Ga3As2Bi (No. 119) / DFT (PBEsol) / volume of the unit cell: 311.4 Å³ / number of formula units Z: 2 / volume per atom: 25.95 Å³
CdAl4P4Te (R3m) / r2SCAN+D4 / volume of the unit cell (hexagonal axes, 30 atoms): 677.1 Å³
ZrV5 (No. 10) / BEEF-vdW / volume of the unit cell (Z = 1): 90.29 Å³ / volume per atom: 15.05 Å³
CaY2Te7 (No. 65) / r2SCAN+rVV10 / volume of the unit cell: 621.2 Å³ / number of atoms in the cell: 20
Ag6SiF12 (R-3) / r2SCAN meta-GGA / volume of the unit cell (hexagonal axes, 57 atoms): 819.7 Å³
AcHCl2 (No. 194) / rev-vdW-DF2 / volume of the unit cell (Z = 2): 195.4 Å³
Sr2CoPdO6 (No. 2) / r2SCAN+U / volume of the unit cell: 247.0 Å³ / number of formula units Z: 2
AgScSe2 (P212121) / r2SCANh / volume of the unit cell: 357.1 Å³ / number of atoms in the cell: 16
Ba2Mg3GaSn4 (No. 115) / r2SCAN meta-GGA / volume of the unit cell (Z = 1): 288.1 Å³
KTlHgSnTe4 (No. 23) / MACE-MPA-0 (machine-learned potential) / volume of the unit cell (Z = 2): 579.5 Å³
Mg3InN (Pm-3m) / r2SCAN meta-GGA / volume of the unit cell: 82.85 Å³ / number of formula units Z: 1
WMoSi4 (No. 123) / DFT (PBE) / volume of the unit cell: 81.79 Å³ / number of formula units Z: 1
Nb3V3O8 (No. 10) / r2SCAN+U / volume of the unit cell: 313.3 Å³ / number of formula units Z: 2
SrGa2Te4 (No. 66) / r2SCAN+rVV10 / volume of the unit cell (Z = 4): 918.7 Å³
CsPdIO5 (No. 74) / r2SCAN+rVV10 / volume of the unit cell: 497.3 Å³ / number of atoms in the cell: 32 / volume per atom: 15.54 Å³
K2NaSbO4 (No. 82) / r2SCAN meta-GGA / volume of the unit cell (Z = 2): 289.2 Å³